{"compound": "orthorhombic CdZn2O3", "space_group": "No. 44", "method": "DFT-PBEsol", "cell volume [Å³]": 156.4, "number of atoms in the cell": 12}
{"compound": "rhombohedral Rb3Na3CaBr8", "space_group": "No. 166", "method": "r2SCAN+rVV10", "cell volume (hexagonal axes, 45 atoms) [Å³]": 1519}